DFT results

## BaIn2Al2 [No. 139]
DFT (r2SCAN) results
bulk modulus: 48 GPa

## ZrCoAs [F-43m]
DFT (LDA) results
lowest optical phonon at the zone centre (negative if imaginary): 229.5 cm⁻¹

## BaAuIn6 [No. 123]
DFT (r2SCAN) results
states at the Fermi level: 0.30 per eV per atom

## Pm-3m LaAlO3(110) on P-4m2 Si3Ge(112) [diamond structure (110)]
r2SCAN+rVV10 with HSE06 band edges results
valence offset (film less substrate): -4.61 eV
conduction offset (film less substrate): -0.56 eV